Q: What does r2SCAN give for orthorhombic CrAu14Sn in Amm2?
A: The formation energy per atom is 0.0 eV per atom.

Task: estimate the HSE06+D3(BJ) result for monoclinic SnBr2I2 in C2/c (1.5 GPa).
Answer: volume per atom 35 Å^3/atom

Q: What does PBEsol give for tetragonal ScGaAl2N4 in P-42m (+1% (001) biaxial strain)?
A: The frequency of the lowest Γ-point optical mode (negative values denote imaginary frequencies) is 204.7 cm-1, the average κL at room temperature is 63.02 W/(m K), the κL (⊥ c, 300 K) is 63.88 W/(m K), the lattice thermal conductivity κL along c at room temperature is 61.29 W/(m K) and the average lattice thermal conductivity of the isotopically pure crystal at room temperature is 64.47 W/(m K).

Task: estimate the LDA result for trigonal W3S2Se2Te2 in P3m1 (-3% biaxial strain parallel to (0001), zero out-of-plane strain) (remark: doubtful: the gap is so narrow that the bands may be crossed or inverted).
Answer: calculated minimum direct energy gap 0.615 eV

Task: estimate the r2SCAN result for triclinic Ba2AgC in P1 (remark: the magnetic order is undecided).
Answer: largest site-resolved magnetic moment 0.07 μ_B, μ0M 0.01 T and absolute value of the spin polarization at EF 1 %

Task: estimate the r2SCAN result for orthorhombic Pr3Os in Pnma (remark: metallic, and in good metals electrons carry most of the heat).
Answer: K/G 2.67, longitudinal sound velocity 2.97 km s⁻¹, transverse wave speed cT 1.48 km s⁻¹, Debye sound velocity vD 1.66 km s⁻¹, Debye temperature 159 K and minimal lattice thermal conductivity (k_min) 0.34 W/(m K)

Task: estimate the r2SCAN result for orthorhombic Ca3MgAu3 in Cmcm.
Answer: interband contribution to ε2 at 0.5 eV 112, interband contribution to ε2 at 0.75 eV 53, interband contribution to ε2 at 1 eV 31, interband contribution to ε2 at 1.25 eV 18, interband contribution to ε2 at 1.5 eV 13 and interband contribution to ε2 at 2 eV 9.0

Task: estimate the r2SCAN result for hexagonal YZnAl in P-6m2.
Answer: ρλ along the worst axis 14.5 ×10⁻¹⁶ Ω m²

Task: estimate the r2SCAN+rVV10 with HSE06 band edges result for Fd-3m Si(100) on I41/a BaWO4(001).
Answer: valence band offset of Si with respect to BaWO4 4.31 eV and conduction band offset of Si with respect to BaWO4 -0.79 eV

Q: What does PET-OMat-S (machine-learned potential) give for orthorhombic Hf3TiIr6 in Amm2?
A: The volume per atom is 17 Å^3/atom.

Task: estimate the r2SCAN+U shifted to the HSE06 gap result for monoclinic Ca2MnInO5 in P21.
Answer: n(0) 1.98, clamped-ion dielectric permittivity ε(∞) 3.93, refractive index at a wavelength of 589 nm 2.04, long-wavelength refractive-index anisotropy 0.099, birefringence Δn at 589 nm 0.110 and Abbe number 20

Task: estimate the HSE06 result for rhombohedral KTl(BH4)2 in R-3m.
Answer: calculated minimum direct energy gap 5.69 eV, calculated band gap including spin-orbit coupling 5.10 eV and calculated Eg^dir (with SOC) 5.23 eV